DFT results

We ran PBEsol on intermetallic FeGa2 in Pmmm, No. 47 and found that its polycrystalline longitudinal sound velocity is 5.381 km/s, its transverse sound velocity vt of the polycrystalline aggregate is 3.017 km/s and its θD from the mean sound velocity is 407.4 K.